Simulation summary

r2SCAN+U gives Na2Fe2GeO6 (P43) a strain at the best match to sapphire(0001) that keeps its symmetry of 0.30 %, a smallest cell that fits sapphire(0001) within 2% of 30 Å², a strain at the best simple match to Si(001) that keeps its symmetry of 0.3 % and a strain at the best simple match to sapphire(0001) of 0.30 %.